Within DFT-r2SCAN, La₃BiS₆ in P2₁/m is found to have a total magnetic moment of 0.00 μB per formula unit.

Within r²SCAN+rVV10, WBSe₃ in R3m is found to have a total magnetic moment of 0.00 μB per formula unit.

BaCo3Cu2 in P6/mmm was studied in DFT-r2SCAN (remark: another spin order may be lower), where its total magnetic moment equals 4.51 μB per formula unit.

Gd₂Cu₂Tl in P4/mbm was studied in DFT-r2SCAN, where its total magnetic moment equals 15.3 μB per formula unit.

Within DFT-r2SCAN, Ga₂Ge₂As in I4₁/amd is found to have a total magnetic moment of 0.00 μB per formula unit.

Sr₂GeS₄ in P2₁ was studied in DFT-r2SCAN, where its total magnetic moment equals 0.00 μB per formula unit.

Ba3CaBiI5 in Cmmm was studied in vdW-DF-cx, where its total magnetic moment equals 0.00 μB per formula unit.

Within DFT-r2SCAN, monoclinic Li₂MnO₃ is found to have a total magnetic moment of 0.00 μB per formula unit.